Computed values

[r2SCAN+rVV10] LiSr2InI6 in R3: nearest-neighbour Li–I distance = 3.00 Å, nearest-neighbour Sr–I distance = 3.25 Å, nearest-neighbour In–I distance = 3.31 Å
[r²SCAN] Li3CuH4 in Pmn2_1: nearest-neighbour Cu–H distance = 1.62 Å, nearest-neighbour Li–H distance = 1.80 Å
[r²SCAN] YScMg2Au4 in R-3m: nearest-neighbour Sc–Au distance = 2.79 Å, nearest-neighbour Mg–Au distance = 2.87 Å, nearest-neighbour Y–Au distance = 2.99 Å
[r²SCAN] Mn2Ru4GaGe in R-3m: nearest-neighbour Ru–Ge distance = 2.56 Å, nearest-neighbour Mn–Ru distance = 2.57 Å, nearest-neighbour Ru–Ga distance = 2.59 Å
[r²SCAN] Pd5Sb2 in C2/m: nearest-neighbour Pd–Sb distance = 2.67 Å
[r²SCAN] HgZnF5 in C2/c: nearest-neighbour Zn–F distance = 1.95 Å, nearest-neighbour Hg–F distance = 2.05 Å
[r²SCAN] CsRbAu2Hg2 in P-3m1: nearest-neighbour Au–Hg distance = 2.87 Å, nearest-neighbour Rb–Au distance = 3.64 Å, nearest-neighbour Cs–Hg distance = 3.82 Å
[r²SCAN] Zr2FeCo2 in Immm: nearest-neighbour Fe–Co distance = 2.36 Å, nearest-neighbour Zr–Co distance = 2.68 Å
[r²SCAN] ErSb2O4Cl in P4/mmm: nearest-neighbour Sb–O distance = 2.15 Å, nearest-neighbour Er–O distance = 2.33 Å, nearest-neighbour Sb–Cl distance = 3.30 Å
[r²SCAN] SrVAsO6 in P-31c: nearest-neighbour As–O distance = 1.83 Å, nearest-neighbour V–O distance = 1.87 Å, nearest-neighbour Sr–O distance = 2.53 Å
[r²SCAN] Ce2Cu2O2TeSe in P4mm: nearest-neighbour Ce–O distance = 2.36 Å, nearest-neighbour Cu–Se distance = 2.50 Å, nearest-neighbour Cu–Te distance = 2.65 Å
[r²SCAN] Nb2Ru3Ga in P4/mmm: nearest-neighbour Ru–Ga distance = 2.66 Å, nearest-neighbour Nb–Ru distance = 2.69 Å
[r²SCAN] Y2Ga2Ge in C2/m: NN Ga–Ga separation = 2.36 Å, nearest-neighbour Ga–Ge distance = 2.47 Å, nearest-neighbour Y–Ga distance = 2.92 Å, nearest-neighbour Y–Ge distance = 3.02 Å
[r2SCAN+rVV10] Na2HgZnBr6 in R32: nearest-neighbour Zn–Br distance = 2.34 Å, nearest-neighbour Hg–Br distance = 2.55 Å, nearest-neighbour Na–Br distance = 2.89 Å
[r²SCAN] PdPt5B3 in C2/m: nearest-neighbour Pt–B distance = 2.09 Å, nearest-neighbour Pd–B distance = 2.15 Å
[r2SCAN+rVV10] Y4SnTe2Se in P2/m: nearest-neighbour Y–Se distance = 2.94 Å, nearest-neighbour Y–Sn distance = 2.97 Å, nearest-neighbour Y–Te distance = 3.10 Å